tetragonal SnMgAg2Te4 [I-42m]; r2SCAN + SOC; valence split off energy 0.60 eV; valence spin splitting 0.00 meV; valence spin splitting coefficient α 0.20 eV Å; conduction spin splitting 0.00 meV; conduction spin splitting coefficient α 0.08 eV Å
cubic BiK2Rb [Fm-3m]; r2SCAN + SOC; valence split off energy 1.47 eV; valence spin splitting 0.00 meV; valence spin splitting coefficient α 0.00 eV Å; conduction spin splitting 0.00 meV; conduction spin splitting coefficient α 0.00 eV Å
tetragonal Pd4Ti2HfSb4 [I-42m]; r2SCAN + SOC; valence split off energy 0.11 eV; valence spin splitting 0.00 meV; valence spin splitting coefficient α 0.08 eV Å; conduction spin splitting 4 meV; conduction spin splitting coefficient α 0.07 eV Å
cubic HfNa8Sb4 [Fd-3m]; r2SCAN + SOC; valence split off energy 0.28 eV; valence spin splitting 0.00 meV; valence spin splitting coefficient α 0.00 eV Å; conduction spin splitting 0.00 meV; conduction spin splitting coefficient α 0.00 eV Å
orthorhombic ScMgYSe4 [Imma]; r2SCAN + SOC; valence split off energy 0.40 eV; valence spin splitting 0.00 meV; valence spin splitting coefficient α 0.00 eV Å; conduction spin splitting 0.00 meV; conduction spin splitting coefficient α 0.00 eV Å
rhombohedral Mg3Li2GeSi [R3m]; r2SCAN + SOC; valence split off energy 0.070 eV; valence spin splitting 0.00 meV; conduction spin splitting 0.00 meV
orthorhombic Zn2Mg2CsP3 [Pmmm]; r2SCAN + SOC; valence split off energy 0.060 eV; valence spin splitting 0.00 meV; valence spin splitting coefficient α 0.00 eV Å; conduction spin splitting 0.00 meV; conduction spin splitting coefficient α 0.00 eV Å
NaLiAl2Te4 [I-4]; r2SCAN + SOC; valence split off energy 0.79 eV; valence spin splitting 7 meV; valence spin splitting coefficient α 0.19 eV Å; conduction spin splitting 0.00 meV